Calculated properties

1. Ca2MgAg3 (P63/mmc): r2SCAN meta-GGA reflectivity at 450 nm 76 %, reflectivity at 550 nm 81 %, reflectivity at 633 nm 84 %, reflectivity at 650 nm 85 %
2. Ag$_2$F$_7$Zn$_2$ (C2/m): SevenNet-l3i5 (machine-learned potential) (remark: doubtful: it relaxed to a cell whose proportions differ from the given one's by over 8%) bulk modulus B 32 GPa